DFT results

According to r2SCAN+rVV10, C14H15BrClN3O3 (P-1) has an average Bader volume of C of 8.5 Å3, an average Bader volume of H of 6.2 Å3, an average Bader volume of O of 17.2 Å3, an average Bader volume of N of 11.7 Å3, an average Bader volume of Br of 33.7 Å3 and an average Bader volume of Cl of 28.5 Å3.